First-principles data

We ran r²SCAN+rVV10 with HSE06 band edges on the 2D heterostructure BiI3/WSe2 and found that its barrier height for electrons going from WSe2 to BiI3 is -1.12 eV.
When GaRh6Ti [P4/mmm, #123] is calculated with r²SCAN, the optical dielectric constant (real part, 633 nm) is -6.9 and the imaginary dielectric function ε_2(633 nm) is 39.
We ran LDA on CuTa4 [I4/m, #87] and found that its density of electronic states g(E) within roughly 0.2 eV on either side of the Fermi level is 1.023 states/eV per atom.
We ran r²SCAN+rVV10 on C18H20CoN4O6 [P-1, #2] and found that its carbon 2p occupation number per atom is 2.6, its centroid of the occupied C 2p PDOS (E_VBM = 0) is -5.88 eV, its oxygen 2p occupation number per atom is 4.8 and its centroid of the occupied O 2p PDOS (E_VBM = 0) is -5.07 eV.